Formula, Symmetry, Method, Result
hexagonal Zn5Au, P-62m, HISS+SOC, conventional cell volume (Z = 1) 88.55 Å³
cubic Cr3V3GeSi, Ia-3, PBEsol, conventional cell volume (64 atoms) 767.4 Å³
tetragonal Al5CoNbTi, P4/mmm, BEEF-vdW, conventional cell volume (8 atoms) 121.8 Å³
cubic ScNaK2Cl6, Fm-3m, r²SCAN+rVV10, conventional cell volume 1065 Å³; number of formula units Z 4